- cubic RuPtGa2 (#225): r²SCAN unit cell volume 223.7 Å³, number of formula units Z 4
- Hf3TiS4Se4 (Cm): HSE06+D3 volume of the unit cell 562.6 Å³, number of formula units Z 2
- trigonal RbScSe2 (#164): GGA-PBEsol volume of the unit cell (4 atoms) 107.5 Å³
- triclinic Al2Te2ClI (#1): r2SCAN+D3(BJ) unit cell volume 208.4 Å³, number of formula units Z 1, volume per atom 34.73 Å³
- tetragonal CdZnSi2Sb4 (#82): r²SCAN volume of the conventional unit cell (16 atoms) 462.1 Å³, volume per atom 28.88 Å³
- Ta4Ru (I4/m): PET-OMat-S (machine-learned potential) cell volume V 172.9 Å³, number of atoms in the cell 10, volume per atom 17.29 Å³
- orthorhombic K2SrGaBr5 (#36): r2SCAN+rVV10 volume of the unit cell (Z = 4) 1264 Å³, volume per atom 35.11 Å³
- rhombohedral AuBr3 (#166): r²SCAN volume of the conventional unit cell (hexagonal axes, 12 atoms) 365.6 Å³